First-principles data

Ra₆TeS₅ (space group C2/m) by r2SCAN+rVV10 → volume 37 Å³ per atom